Computed values

Zr5NiSb9 [P4/n]; r²SCAN; shear modulus G 55.3 GPa; Young modulus 140 GPa; Poisson's coefficient ν 0.26; crystal density 7.72 g/cm³; bulk modulus −V(∂P/∂V) 97.1 GPa; universal elastic anisotropy (A_U) 0.52
Ti2VIr [P42/mmc]; r²SCAN; width of the energy range where the principal components of Re ε differ in sign 0.00 eV; mean imaginary part of the interband dielectric function from 800 to 2500 nm 51
Zr4RhPt [Cmmm]; r²SCAN; ρλ along the worst axis 13.2 ×10⁻¹⁶ Ω m²
CuSe2(010)/InF3(01-12) stack; r2SCAN+rVV10; minimum atom–atom distance between film and substrate 1.97 Å; interfacial dipole -0.222 eV
Mg2YAg [Cmcm]; HSE06; density of states within about 0.4 eV of the Fermi energy 0.517 states/eV per atom
BaCo3(CO3)4 [R3]; r2SCAN+U; in-plane electron effective mass m*_ab 43 m_e
Cs2Mn3Se4 [Ibam]; optB86b-vdW (remark: not the ground state); maximum atom-resolved spin moment 4.285 μ_B
La3Rh4Ga4 [C2/m]; r²SCAN; mean La Bader volume 22.2 Å3; mean Rh Bader volume 22.9 Å3; mean Ga Bader volume 17.9 Å3
MgAs2S4 [C2/m]; r2SCAN+rVV10; occupation n_4s per As atom 1.8; DOS-weighted average of E − E_VBM over occupied As 4s states -10.98 eV; occupation n_4p per As atom 2.8; occupation n_3p per S atom 4.6; DOS-weighted average of E − E_VBM over occupied S 3p states -2.80 eV
AgCuSc2Se4 [I-42m], uniaxial [001] strain of +0.75%; r²SCAN; lowest zone-center optical phonon frequency (negative if imaginary) 27.34 cm⁻¹; mean high-frequency relative permittivity 7.182; polarization-averaged long-wavelength refractive index 2.680
AuSeO3 [P-1], p-type transport; r2SCAN with spin–orbit coupling (remark: The undoped crystal's own electrons and holes change the coefficient by 10 μV/K or more up to 10¹⁸ per cm³ at 900 K, and the second set's often at heavier doping and lower temperature too. Those values hang on the gap, and on giving electrons and holes the same relaxation time. r2SCAN usually makes a gap too narrow. HSE06 gives these bands a gap of 2.17 eV); peak thermoelectric power factor per relaxation time at room temperature 11 ×10¹⁰ W/(m K² s); peak thermoelectric power factor per relaxation time at 600 K 15 ×10¹⁰ W/(m K² s); peak thermoelectric power factor per relaxation time at 900 K 13 ×10¹⁰ W/(m K² s)
BaAuSn3 [I4mm]; r²SCAN; TCR at room temperature 0.34 % per K; volume resistivity at 77 K 4.2 μΩ·cm; ρ_wire (8 nm, 300 K, best of three axes) 32 μΩ·cm; electronic mean free path λ at room temperature weighted by contribution to the current 13 nm; Drude momentum relaxation time at room temperature 12 fs; electron thermal conductivity k_e at room temperature (WF law) 37 W/mK